ordered Sc0.25In0.25Ga0.5N in P2/m, No. 10, +2% [001] uniaxial strain by hybrid DFT (HSE06) => calculated band gap 1.83 eV
HfPtZn2 in Cmcm, No. 63 by DFT (r2SCAN) => rigidity modulus 53.8 GPa, Young modulus 143 GPa, Poisson's ratio (μ) 0.33, mass per unit volume 12.9 g/cc, incompressibility K 140 GPa, universal anisotropy index A^U 1.5
Li4O3 in Fddd, No. 70 by DFT (r2SCAN) => enthalpy of formation -1.67 eV per atom
β-Al0.25In0.25Ga1.5O3/β-Ga2O3 on β-Ga2O3(010) by a dielectric-dependent hybrid + SOC (remark: this method failed a lab check: barrier for holes) => valence-band offset (β-Al0.25In0.25Ga1.5O3 minus β-Ga2O3) 0.028 eV
ordered Sn0.8Ge0.2Te in I4, No. 79, holes by r²SCAN + SOC (remark: The undoped crystal's own electrons and holes change the coefficient by 10 μV/K or more up to 10¹⁹ per cm³ at 600 K and up to 10²⁰ at 900 K, and the second set's often at heavier doping and lower temperature too. Those values hang on the gap, and on giving electrons and holes the same relaxation time. r2SCAN usually makes a gap too narrow. HSE06 gives these bands a gap of 0.35 eV) => maximum power factor per unit relaxation time (PF/τ) at room temperature 23 ×10¹⁰ W/(m K² s), maximum power factor per unit relaxation time (PF/τ) at 600 K 68 ×10¹⁰ W/(m K² s), maximum power factor per unit relaxation time (PF/τ) at 900 K 110 ×10¹⁰ W/(m K² s)
Cd2Sn2As3P in C2 by HSE06 + SOC => intrinsic conductivity per unit relaxation time (σ/τ) at room temperature 4.6e-05 ×10¹⁸ per Ω m s, intrinsic conductivity per unit relaxation time (σ/τ) at T = 600 K 0.019 ×10¹⁸ per Ω m s, intrinsic conductivity per unit relaxation time (σ/τ) at T = 900 K 0.18 ×10¹⁸ per Ω m s
kesterite copper zinc tin sulphide, F substitutional on S (F_S) by r²SCAN with HSE06 band edges (remark: further charges may be stable) => (1-/1+) thermodynamic transition level above the valence band edge 0.82 eV, (1-/1+) thermodynamic transition level below the conduction band edge 0.48 eV
La3ScSe4 in Cmmm, No. 65 by r²SCAN+rVV10 => unscreened Drude plasma frequency ħω_p 4.80 eV, minimum principal-axis bare plasma energy ħω_p,min 4.61 eV, lowest plasmon excitation energy 11.39 eV, plasmonic quality factor −ε_1/ε_2 at 633 nm 0.67, solar-weighted absorptance of an optically thick sample 43 %, daylight transmission at 10 nm thickness 74 %